## A15 Nb<sub>3</sub>Ge
DFT (PBE) results
unit cell volume: 137.7 Å³
number of atoms in the cell: 8
volume per atom: 17.21 Å³

## LaNiAs in P2<sub>1</sub>3
r2SCAN meta-GGA results
unit-cell volume (Z = 4): 252.1 Å³

## Cs2K3ClI4 in Immm
DFT (PBEsol) results
unit cell volume: 917.1 Å³
number of formula units Z: 2

## BaSe<sub>2</sub> in C2/c
r2SCAN+rVV10 results
volume of the unit cell (Z = 4): 395.6 Å³

## HfZr<sub>3</sub>Se<sub>8</sub> in P-3m1
PBE+D3(BJ) results
volume of the unit cell (12 atoms): 292.1 Å³

## Zr6C2N in P42/mnm
PET-OMAD-S (machine-learned potential) results
conventional cell volume: 293.0 Å³
number of formula units Z: 2

## Al<sub>4</sub>SbAs<sub>3</sub> in P-43m
PET-OMat-S (machine-learned potential) results
volume of the unit cell: 201.2 Å³
number of atoms in the cell: 8

## Zr<sub>2</sub>Fe<sub>3</sub>Ge in P6<sub>3</sub>/mmc
r2SCAN meta-GGA results
volume of the unit cell (Z = 2): 180.8 Å³

## MoPt5 in P-62m
DFT-LDA results
unit cell volume: 88.97 Å³
number of atoms in the cell: 6
volume per atom: 14.83 Å³

## MgZnSn in P63/mmc
PET-OMat-S (machine-learned potential) results
cell volume V: 127.1 Å³
number of atoms in the cell: 6
volume per atom: 21.18 Å³

## CaBaHf<sub>2</sub>O<sub>6</sub> in Amm2
r2SCAN meta-GGA results
volume of the conventional unit cell (20 atoms): 278.0 Å³

## KTaAs<sub>2</sub> in I-42d
DFT (PBEsol) results
unit cell volume: 532.2 Å³
number of atoms in the cell: 16

## HfWNi<sub>2</sub> in Pmmm
SevenNet-l3i5 (machine-learned potential) results
remark: doubtful: it relaxed to a cell whose proportions differ from the given one's by over 8%
cell volume V (Z = 1): 59.30 Å³
volume per atom: 14.83 Å³

## LaCuIn in P-62m
DFT (PBEsol) results
volume of the conventional unit cell (9 atoms): 203.2 Å³

## Pb2HgS3 in Immm
MACE-MPA-0 (machine-learned potential) results
volume of the unit cell (12 atoms): 302.3 Å³

## ScY<sub>2</sub>AlN<sub>4</sub> in P-42m
revTPSS results
cell volume V (8 atoms): 121.6 Å³

## Ag<sub>2</sub>SrSnSe<sub>4</sub> in I-42m
WC results
conventional cell volume: 422.2 Å³
number of formula units Z: 2
volume per atom: 26.39 Å³

## Ac(HSO<sub>4</sub>)<sub>3</sub> in P6<sub>3</sub>
r2SCAN meta-GGA results
cell volume V (Z = 2): 484.5 Å³
volume per atom: 12.75 Å³

## ZnIn<sub>3</sub>PTe<sub>2</sub>Se<sub>2</sub> in P1
HSE06 hybrid DFT results
volume of the unit cell: 269.3 Å³
number of atoms in the cell: 9

## KLa2ThSb2Te2 in R-3m
r2SCAN+rVV10 results
volume of the conventional unit cell (hexagonal axes, 24 atoms): 854.2 Å³

## Ru<sub>3</sub>NiSi<sub>4</sub> in Pm
SevenNet-0 (machine-learned potential) results
unit cell volume: 107.5 Å³
number of formula units Z: 1

## Sm2Ti2O5S2 in I4/mmm
r2SCAN meta-GGA results
volume of the unit cell (Z = 2): 336.8 Å³

## wurtzite InP in P6<sub>3</sub>mc
DFT-LDA results
volume of the unit cell: 100.4 Å³
number of formula units Z: 2

## MgZn4SeTe4 in Cm
DFT (PBEsol) results
volume of the unit cell (20 atoms): 553.5 Å³